Computed values

[HSE06 hybrid DFT] sapphire (Al2O3), silicon-on-aluminum substitution complexed with a lanthanum-on-aluminum substitution (Si_Al–La_Al): metastable (+1/0) thermodynamic transition level above the valence band edge = 7.51 eV, metastable (+1/0) thermodynamic transition level below the conduction band edge = 0.60 eV, metastable (0/-1) thermodynamic transition level above the valence band edge = 6.31 eV, metastable (0/-1) thermodynamic transition level below the conduction band edge = 1.80 eV, metastable (-1/-2) thermodynamic transition level above the valence band edge = 7.62 eV, metastable (-1/-2) thermodynamic transition level below the conduction band edge = 0.49 eV
[HSE06 hybrid DFT] monoclinic ZrO2, yttrium-on-zirconium substitution complexed with a calcium-on-zirconium substitution (Y_Zr–Ca_Zr): metastable (-2/-3) thermodynamic transition level above the valence band edge = 1.12 eV, metastable (-2/-3) thermodynamic transition level below the conduction band edge = 4.09 eV